Calculations on WFeB (tungsten iron boride) (space group Pnma, No. 62) with DFT-r2SCAN yield a minimum matching area on MgO(001) within 2% lattice mismatch of 97 Å² and an in-plane strain for the best simple epitaxial match to (001)-oriented MgO of 5.5 %.